DFT results

r²SCAN gives Y5Co3 in #140 a magnetic moment of 0.1 μB/atom.